Computed values

## Fe3Si (space group Fm-3m), (210) surface
r²SCAN results
γ_surf: 2.26 J/m²

## InN4NbZn2 (space group Pmn21, #31), (120)-oriented surface
r2SCAN+rVV10 results
γ_surf: 1.37 J/m²

## L12 GeMn3 (space group Pm-3m, #221), (110)-oriented surface
r²SCAN results
γ_surf: 1.61 J/m²

## La2O (space group P4/mmm, #123), (110)-oriented surface, 10.2 Å film
BLYP results
remark: doubtful: it includes the strain energy of another functional's geometry
γ_surf: 0.58 J/m²

## LiMoOBrF4 (space group P1), (01-2) surface
r2SCAN+rVV10 results
remark: may be polar
γ_surf: 0.26 J/m²

## Mn2HfWO8 (space group Cmmm), (010) surface, 3.5 Å film
HSE results
remark: not the ground state
γ_surf: 0.42 J/m²

## GeLaRu (space group P4/nmm, #129), (100)-oriented surface, 4.3 Å film
r²SCAN results
γ_surf: 1.21 J/m²

## FeGaMgO4 (space group Imma, #74), (103)-oriented surface
r²SCAN results
remark: may be polar
γ_surf: 1.50 J/m²

## Ba2O7U2 (space group Imma, #74), (001)-oriented surface
r²SCAN results
γ_surf: 1.13 J/m²

## O6Ta2V (space group I41/amd, #141), (100)-oriented surface
r²SCAN results
γ_surf: 1.07 J/m²

## BrO2SrTl (space group P21/m, #11), (010)-oriented surface, 6.5 Å film
PBEsol+D3(BJ) results
remark: doubtful: it includes the strain energy of another functional's geometry
γ_surf: 0.62 J/m²

## Co3Ga16Y4 (space group P4/mmm, #123), (111)-oriented surface, no spin
r²SCAN results
γ_surf: 1.31 J/m²